1. Ta2Pd8Al (Immm): DFT-r2SCAN distance to the convex hull 95 meV per atom, crystal binding energy relative to isolated atoms 5.24 eV atom⁻¹, N(E_F) 0.36 per eV per atom, unenhanced Sommerfeld coefficient γ 9.2 mJ/(mol K²), calculated density 12.09 g/cc, formation energy per atom including spin-orbit coupling -0.481 eV atom⁻¹
2. La₃AgSn₃ (C2/m, no. 12): DFT-r2SCAN distance to the convex hull 27 meV per atom, crystal binding energy relative to isolated atoms 4.30 eV atom⁻¹, N(E_F) 0.46 per eV per atom, unenhanced Sommerfeld coefficient γ 7.63 mJ/(mol K²), calculated density 7.02 g/cc, formation energy per atom including spin-orbit coupling -0.811 eV atom⁻¹